DFT results

1. orthorhombic lutetium silicide LuSi (space group Cmcm): LAK (remark: doubtful: it includes the strain energy of another functional's geometry) formation enthalpy -0.76 eV per atom